Task: estimate the PET-MAD-S 1.6 (machine-learned potential) result for ordered RbCaAs$_{0.5}$Sb$_{0.5}$ (P4mm).
Answer: cell volume V (6 atoms) 226.9 Å³

Task: estimate the r2SCAN-L result for TiV2C2 (Immm).
Answer: cell volume V (10 atoms) 111.0 Å³ and volume per atom 11.10 Å³

Task: estimate the DFT (r2SCAN) result for Nd2PtAl3 (R-3m).
Answer: cell volume V (hexagonal axes, Z = 3) 367.2 Å³

Task: estimate the SevenNet-0 (machine-learned potential) result for CoNiCu (P3m1).
Answer: cell volume V 33.84 Å³ and number of atoms in the cell 3

Task: estimate the GFN1-xTB (tight binding) result for 3R-molybdenum diselenide (remark: doubtful: it relaxed to a cell whose proportions differ from the given one's by over 8%).
Answer: cell volume V (hexagonal axes, Z = 3) 181.5 Å³

Q: What does MACE-MPA-0 (machine-learned potential) give for KO3Br (R3m)?
A: The cell volume V (hexagonal axes, 15 atoms) is 290.8 Å³ and the volume per atom is 19.39 Å³.

Task: estimate the MACE-MPA-0 (machine-learned potential) result for BeZn$_2$CdSeTe$_3$ (Pm).
Answer: cell volume V 223.8 Å³ and number of formula units Z 1

Task: estimate the DFT (r2SCAN) result for Gd$_3$Rb$_2$TlS$_6$ (C2/m).
Answer: cell volume V (Z = 2) 662.7 Å³ and volume per atom 27.61 Å³

Task: estimate the DFT (PBEsol) result for RbZn$_5$ (P6/mmm).
Answer: cell volume V 117.1 Å³ and number of atoms in the cell 6

Q: What does WC give for BaPtP (P-6m2)?
A: The cell volume V (3 atoms) is 71.25 Å³.

Q: What does GFN1-xTB (tight binding) give for ZrSe2 (Pca21)?
A: The cell volume V (Z = 4) is 275.0 Å³.

Task: estimate the r2SCAN+rVV10 result for Ge$_4$(CO$_3$)Cl$_6$·H$_2$O (P2$_1$/m).
Answer: cell volume V (Z = 2) 597.4 Å³ and volume per atom 17.57 Å³